First-principles data

r2SCAN with HSE06 band edges gives the point defect C$_{Ge}$ in Ca$_3$Ge$_4$ (#176) (Wyckoff 2d, x = 2/3, y = 1/3, z = 0.25, chemical potentials most favourable to this defect) a ΔH$_f$ (E$_F$ = E$_{VBM}$ + E$_g$/2) of 2.30 eV. r2SCAN gives ordered BeTe$_{0.75}$Se$_{0.25}$ (#115) an rms vibrational amplitude of beryllium along a single axis at T = 298 K of 0.097 Å, an rms vibrational amplitude of tellurium along a single axis at T = 298 K of 0.080 Å and an rms vibrational amplitude of selenium along a single axis at T = 298 K of 0.080 Å. r2SCAN+SOC predicts that SeS (#1) has a relaxation-time-normalized electrical conductivity of the undoped crystal at 900 K of 0.00085 ×10¹⁸ per Ω m s. r2SCAN predicts that GdNiSb2 (P4/nmm) has a net spin moment of 0.00 μB per atom. r2SCAN gives Ni3Sn-type LaAl3 (P63/mmc) an a-axis resistivity at room temperature of 42 micro-ohm cm and a ρ$_c$(300 K) of 14 micro-ohm cm. HSE06 predicts that trirutile-type Al$_2$TeO$_6$ has a calculated energy gap of 4.23 eV. PBEsol predicts that Cd2SnGeAs4 (I-4) has a highest zone-center phonon frequency of the computed cell of 249.4 cm^-1 and a ΔH$_{mix}$ relative to CdSnAs$_2$ (I$\bar{4}$2d) and CdGeAs$_2$ (I$\bar{4}$2d) of 2.949 meV/atom. r2SCAN+DMFT at 600 K with a fixed double counting gives NiCoSe$_4$ (#29) a magnetic-ion PDOS normalized to the total DOS at the poorer DMFT gap edge (0 when the gap is absent or determined by a wide band) of 0.00 %. MACE-MPA-0 (machine-learned potential) gives V$_2$TaSi$_2$ (#127) a softest optical mode frequency at q = 0 (negative if unstable) of 98.93 cm^-1. r2SCAN gives Na(O$_2$)$_4$ (#166) a calculated VBM-to-CBM gap of the insulating spin channel of 1.99 eV. r2SCAN gives Ca$_3$La$_3$Au$_4$ (#38) an unscreened plasma frequency of 2.17 eV, a root-mean-square Fermi velocity of 2.34 ×10⁵ m/s, a ρ$_{0λ}$ product of 27.2 ×10⁻¹⁶ Ω m², a lowest Drude plasma frequency of 1.92 eV, a plasma frequency along the direction where it is highest of 2.44 eV and a ρ × λ (best axis) of 23.6 ×10⁻¹⁶ Ω m². HSE06 gives ordered Cd$_{0.25}$Zn$_{0.75}$Se (#115) (-0.75% (110) biaxial strain) a softest optical mode frequency at q = 0 (negative if unstable) of 46.84 cm^-1. r2SCAN with HSE06 band edges gives the point defect Sb$_{W}$ in WO$_3$ (#113) (remark: The perfect crystal gains by a distortion that a defect or a carrier set off in another calculation, so it is probably unstable at 0 K, and these numbers are for the undistorted form) a (0/−1) thermodynamic transition level above the valence band edge of 0.70 eV and a (0/−1) thermodynamic transition level below the conduction band edge of 1.78 eV. r2SCAN gives BaSrGeO$_4$ (#19) an ε$_{inf}$ of 3.39, an ionic part of the relative permittivity of 12.3, an optical refractive index of 1.84, a birefringence δ of 0.037, an electronic zero-frequency reflectivity R(0) of 0.088 and an α$_e$ of 11.6 Å³ per formula unit. r2SCAN+SOC predicts that n-type conduction in GeIrTe (#14) (remark: The undoped crystal's own electrons and holes change the coefficient by 10 μV/K or more up to 10¹⁸ per cm³ at 900 K, and the second set's often at heavier doping and lower temperature too. Those values hang on the gap, and on giving electrons and holes the same relaxation time. r2SCAN usually makes a gap too narrow. HSE06 gives these bands a gap of 1.32 eV) has a peak thermoelectric power factor per relaxation time at room temperature of 28 ×10¹⁰ W/(m K² s), a peak thermoelectric power factor per relaxation time at 600 K of 57 ×10¹⁰ W/(m K² s) and a peak thermoelectric power factor per relaxation time at 900 K of 73 ×10¹⁰ W/(m K² s). PET-OMat-S (machine-learned potential) predicts that TaV$_5$O$_{12}$ (#12) has a V/N of 10.6 Å³/atom.